InGaO3 in Cmc21 by SevenNet-l3i5+D3(BJ) (machine-learned potential) => cell volume V (20 atoms) 256.0 Å³
rhombohedral Cu1 Mg1 Sr1 Zn1 in R3m by HSE06 => conventional cell volume (hexagonal axes) 301.3 Å³, number of formula units Z 3, volume per atom 25.11 Å³
orthorhombic Au3 In2 Sb1 in Cmcm by r²SCAN => unit cell volume 546.3 Å³, number of formula units Z 4, volume per atom 22.76 Å³
tetragonal Pb1 S4 Sn1 in I422 by PET-OMAD-S (machine-learned potential) => cell volume V 268.2 Å³, number of atoms in the cell 12, volume per atom 22.35 Å³
tetragonal Al2 Cu3 Zn1 in P4/mmm by LDA => unit cell volume 73.87 Å³, number of atoms in the cell 6
orthorhombic Au1 Ca2 In4 Ni1 in Amm2 by MACE-MPA-0 (machine-learned potential) => unit cell volume (Z = 2) 371.9 Å³, volume per atom 23.24 Å³
BaSn in Cmcm by optB88-vdW => volume of the conventional unit cell 327.3 Å³, number of formula units Z 4, volume per atom 40.91 Å³
trigonal Co1 Pd3 S2 Te2 in P3m1 by PET-OMat-S (machine-learned potential) => cell volume (Z = 1) 146.7 Å³
trigonal Ca1 O6 Ta2 in P-31m by PET-OMAD-S (machine-learned potential) => unit cell volume 118.5 Å³, number of formula units Z 1
ZrSb3 in P21/m by r²SCAN+D3 => unit cell volume 1226 Å³, number of atoms in the cell 48, volume per atom 25.54 Å³
orthorhombic Ca1 In4 La1 Pd2 in Amm2 by r²SCAN => volume of the conventional unit cell 373.1 Å³, number of atoms in the cell 16
ZrSn3S7Se in R3m by PET-OMat-S (machine-learned potential) => cell volume V (hexagonal axes, Z = 3) 893.8 Å³
Ni5CoPd3Pt in Pmm2 by HSE06 (remark: doubtful: the cell isn't fully relaxed) => conventional cell volume (Z = 1) 133.0 Å³, volume per atom 13.30 Å³
Ca2PF in Pnma by r²SCAN => unit cell volume 331.7 Å³, number of formula units Z 4
tetragonal C1 Ge1 Si2 in P-4m2 by PBEsol => cell volume 119.7 Å³, number of formula units Z 2
Li4BeN2 in Immm by r²SCAN => unit cell volume (Z = 2) 160.7 Å³